Calculated properties

GFN1-xTB (tight binding) predicts that Bi4Pb4Se5Te5 (space group No. 6) (under biaxial strain of +2.4% in the (001) plane) has an atomic volume of 28.5 Å^3/atom.
r2SCAN gives RhNbCa (space group No. 129) a lattice constant a of 3.229 Å and a c-axis lattice parameter of 12.37 Å.